DFT results

When HgO (Pnma) is measured, the formation enthalpy is -21.71 kcal/mol (montroydite, red form). At the GGA-PBEsol level, montroydite (HgO) (Pnma) shows a formation enthalpy of -0.4 eV/atom.
At the GGA-PBEsol level, Al$_2$PSb (R3m) shows a formation enthalpy of -0.3 eV/atom.
When PbO (P4/nmm) is measured, the formation enthalpy is -219.4 kJ/mol (litharge, 298.15 K). At the r²SCAN level, PbO (P4/nmm) shows a formation enthalpy of -1.2 eV/atom.
At the r²SCAN+rVV10 level, MgIn2Te (P4/mmm) shows a formation enthalpy of -0.4 eV/atom.
According to r²SCAN, PdCr$_2$O$_4$ (I4$_1$/amd) has a formation enthalpy of -1.7 eV/atom.
According to r²SCAN+U, LiFeF$_5$ (C2/c) has a formation enthalpy of -2.4 eV/atom.
At the PET-OMAD-S (machine-learned potential) level, TaHfC$_2$ (P4/mmm) shows a formation enthalpy of -0.9 eV/atom.
At the HSE06+D3 level, LiCaAs (Pnma) shows a formation enthalpy of -1.3 eV/atom.